* Ni7SbAs2 (I4/mmm): r2SCAN E above hull 20 meV atom⁻¹, cohesive energy (E_coh) 4.27 eV atom⁻¹, electronic density of states at the Fermi level N(EF) 0.66 per eV per atom, band value of the electronic specific heat coefficient 15.6 mJ/(mol K²), density 8.75 g/cm^3, formation energy E_f calculated with spin–orbit coupling (SOC) -0.182 eV atom⁻¹
* BaZn3Al4 (P4/mmm): r2SCAN E above hull 38 meV atom⁻¹, cohesive energy (E_coh) 2.79 eV atom⁻¹, electronic density of states at the Fermi level N(EF) 0.29 per eV per atom, band value of the electronic specific heat coefficient 5.52 mJ/(mol K²), density 4.54 g/cm^3
* B2 TiCo: r2SCAN heat capacity Cv at 50 K 6.6 J/(mol K), heat capacity Cv at 100 K 25.2 J/(mol K), heat capacity Cv at 200 K 41.2 J/(mol K), heat capacity Cv at 298 K 45.6 J/(mol K), heat capacity Cv at 600 K 48.8 J/(mol K), heat capacity Cv at 1000 K 49.4 J/(mol K)
* BaMg2LaFe (P4/mmm), P4/mmm order: PBEsol+DMFT electronic specific-heat coefficient γ 13.410 mJ/(mol K²)
* Ag2NiCr2Se6 (C2/m): r2SCAN 50 K vibrational entropy 64 J/(mol K), 100 K vibrational entropy 164 J/(mol K), 200 K vibrational entropy 317 J/(mol K), 298 K vibrational entropy 418 J/(mol K), 600 K vibrational entropy 605 J/(mol K), 1000 K vibrational entropy 744 J/(mol K)
* Ti3MoGa2 (Cmmm): ab initio molecular dynamics (r2SCAN, at a learned potential's melting point) enthalpy of fusion from ab initio molecular dynamics 200.4 kJ/mol, volume change on melting 7.2 %, AIMD crystal volume at the calculated melting temperature 16.41 Å³/atom, density ρ in the molten state at the predicted melting temperature (ab initio MD) 5.96 g/cm^3, liquid-phase diffusion constant ⟨D⟩ averaged over all atoms at the computed melting point, from DFT-MD 1.0 10⁻⁵ cm²/s, AIMD density of states at the Fermi level of the liquid at the calculated melting point 0.98 per eV and atom
* HfAu6Zn (C2/m): r2SCAN E above hull 40 meV atom⁻¹, cohesive energy (E_coh) 3.84 eV atom⁻¹, electronic density of states at the Fermi level N(EF) 0.30 per eV per atom, band value of the electronic specific heat coefficient 5.60 mJ/(mol K²), density 17.06 g/cm^3, formation energy E_f calculated with spin–orbit coupling (SOC) -0.314 eV atom⁻¹
* Nb4GaC3 (P63/mmc): r2SCAN heat capacity Cv at 50 K 22.4 J/(mol K), heat capacity Cv at 100 K 70.4 J/(mol K), heat capacity Cv at 200 K 124.8 J/(mol K), heat capacity Cv at 298 K 154.4 J/(mol K), heat capacity Cv at 600 K 185.6 J/(mol K), heat capacity Cv at 1000 K 194.4 J/(mol K)
* perovskite-type SmRh3B: PBEsol+DMFT electronic specific-heat coefficient γ 10.970 mJ/(mol K²)
* Mn6FeGaN2 (Fm-3m): PBEsol+DMFT electronic specific-heat coefficient γ 69.40 mJ/(mol K²)
* Sc11Ge10 (I4/mmm): r2SCAN E above hull 17 meV atom⁻¹, cohesive energy (E_coh) 4.85 eV atom⁻¹, electronic density of states at the Fermi level N(EF) 0.51 per eV per atom, band value of the electronic specific heat coefficient 25.0 mJ/(mol K²), density 5.02 g/cm^3
* CdGeAsP (I212121): r2SCAN 50 K vibrational entropy 18.8 J/(mol K), 100 K vibrational entropy 48.8 J/(mol K), 200 K vibrational entropy 98.4 J/(mol K), 298 K vibrational entropy 133.6 J/(mol K), 600 K vibrational entropy 200.0 J/(mol K), 1000 K vibrational entropy 250.4 J/(mol K)
* HfZrMn4 (F-43m), +0.5% uniaxial strain along [110]: PBEsol+DMFT electronic specific-heat coefficient γ 53.148 mJ/(mol K²)
* Nb6PtCu (Pm-3): r2SCAN E above hull 41 meV atom⁻¹, cohesive energy (E_coh) 6.23 eV atom⁻¹, electronic density of states at the Fermi level N(EF) 1.19 per eV per atom, band value of the electronic specific heat coefficient 22.40 mJ/(mol K²), density 9.98 g/cm^3, formation energy E_f calculated with spin–orbit coupling (SOC) -0.217 eV atom⁻¹
* Ag2CdGeTe2Se2 (Fmm2): r2SCAN+rVV10 E above hull 44 meV atom⁻¹, cohesive energy (E_coh) 3.00 eV atom⁻¹, electronic density of states at the Fermi level N(EF) 0.004 per eV per atom, band value of the electronic specific heat coefficient 0.08 mJ/(mol K²), density 5.88 g/cm^3, formation energy E_f calculated with spin–orbit coupling (SOC) -0.234 eV atom⁻¹
* PdPtF6 (P21/c): r2SCAN 50 K vibrational entropy 20.0 J/(mol K), 100 K vibrational entropy 60.0 J/(mol K), 200 K vibrational entropy 137.6 J/(mol K), 298 K vibrational entropy 197.6 J/(mol K), 600 K vibrational entropy 323.2 J/(mol K), 1000 K vibrational entropy 421.6 J/(mol K)
* Y4Pt (I4/m): r2SCAN E above hull 75 meV atom⁻¹, cohesive energy (E_coh) 4.96 eV atom⁻¹, electronic density of states at the Fermi level N(EF) 0.56 per eV per atom, band value of the electronic specific heat coefficient 6.55 mJ/(mol K²), density 6.40 g/cm^3, formation energy E_f calculated with spin–orbit coupling (SOC) -0.521 eV atom⁻¹
* PdAu3In (Cmcm): r2SCAN E above hull 0.0 meV atom⁻¹, cohesive energy (E_coh) 3.60 eV atom⁻¹, electronic density of states at the Fermi level N(EF) 0.27 per eV per atom, band value of the electronic specific heat coefficient 3.20 mJ/(mol K²), density 15.4 g/cm^3, formation energy E_f calculated with spin–orbit coupling (SOC) -0.253 eV atom⁻¹
* TiV2C2, (11-20) film, about 7 Å thick (on the ordered crystal's own axes), with Zr for the outermost Ti: PBEsol+DMFT electronic specific-heat coefficient γ 11.445 mJ/(mol K²)
* Zr2NiSb (P21/m): r2SCAN E above hull 48 meV atom⁻¹, cohesive energy (E_coh) 5.31 eV atom⁻¹, electronic density of states at the Fermi level N(EF) 0.73 per eV per atom, band value of the electronic specific heat coefficient 6.88 mJ/(mol K²), density 7.61 g/cm^3, formation energy E_f calculated with spin–orbit coupling (SOC) -0.661 eV atom⁻¹
* LaMn3Ge2 (P63/mmc): r2SCAN E above hull 53 meV atom⁻¹, cohesive energy (E_coh) 4.05 eV atom⁻¹, electronic density of states at the Fermi level N(EF) 0.63 per eV per atom, band value of the electronic specific heat coefficient 8.94 mJ/(mol K²), density 6.46 g/cm^3
* 1T-VSe2: PBEsol+DMFT electronic specific-heat coefficient γ 12.009 mJ/(mol K²)
* AgRhSnS4 (Imma): r2SCAN 50 K vibrational entropy 21.0 J/(mol K), 100 K vibrational entropy 63.0 J/(mol K), 200 K vibrational entropy 142.1 J/(mol K), 298 K vibrational entropy 201.6 J/(mol K), 600 K vibrational entropy 316.4 J/(mol K), 1000 K vibrational entropy 403.9 J/(mol K)
* LaMnNi2 (R-3m): r2SCAN E above hull 28 meV atom⁻¹, cohesive energy (E_coh) 4.37 eV atom⁻¹, electronic density of states at the Fermi level N(EF) 0.56 per eV per atom, band value of the electronic specific heat coefficient 5.32 mJ/(mol K²), density 7.01 g/cm^3
* Cu3Mo2O8(OH)2 (P-1): r2SCAN 50 K vibrational entropy 31 J/(mol K), 100 K vibrational entropy 97 J/(mol K), 200 K vibrational entropy 228 J/(mol K), 298 K vibrational entropy 335 J/(mol K), 600 K vibrational entropy 570 J/(mol K), 1000 K vibrational entropy 765 J/(mol K)
* La3FeO6 (Cmc21): r2SCAN+U heat capacity Cv at 50 K 40 J/(mol K), heat capacity Cv at 100 K 101 J/(mol K), heat capacity Cv at 200 K 175 J/(mol K), heat capacity Cv at 298 K 208 J/(mol K), heat capacity Cv at 600 K 237 J/(mol K), heat capacity Cv at 1000 K 245 J/(mol K)
* VFeCoNi (Pmmm): PBEsol+DMFT electronic specific-heat coefficient γ 23.148 mJ/(mol K²)
* CoNiCu (P4/nmm), (100) surface, 3.7 Å film: PBEsol+DMFT electronic specific-heat coefficient γ 59.46 mJ/(mol K²)
* Y3In5 (Cmcm): r2SCAN E above hull 0.0 meV atom⁻¹, cohesive energy (E_coh) 3.66 eV atom⁻¹, electronic density of states at the Fermi level N(EF) 0.48 per eV per atom, band value of the electronic specific heat coefficient 9.12 mJ/(mol K²), density 6.77 g/cm^3
* Mn2CoInC (P4/mmm): r2SCAN E above hull 109 meV atom⁻¹, cohesive energy (E_coh) 4.27 eV atom⁻¹, electronic density of states at the Fermi level N(EF) 0.37 per eV per atom, band value of the electronic specific heat coefficient 4.35 mJ/(mol K²), density 7.70 g/cm^3
* Si2Se (Cmcm): r2SCAN+rVV10, harmonic upper edge divided by lower edge of the lowest-frequency gap in the r2SCAN phonon spectrum (set to 1 without a gap) 1, vibrational zero-point energy at the r²SCAN level 51.0 meV atom⁻¹, vibrational contribution to the entropy at 298 K using the r²SCAN functional 79.2 J/(mol K)
* AgSeF6 (Fm-3m): r2SCAN E above hull 74 meV atom⁻¹, cohesive energy (E_coh) 2.89 eV atom⁻¹, electronic density of states at the Fermi level N(EF) 0.16 per eV per atom, band value of the electronic specific heat coefficient 2.96 mJ/(mol K²), density 3.51 g/cm^3